We ran r²SCAN on calcium palladium gallium germanide (Ca2Pd3GaGe4) (No. 115) (remark: metallic, and in good metals electrons carry most of the heat) and found that its v_l is 4.25 km s⁻¹ and its minimum lattice thermal conductivity is 0.61 W/(m K).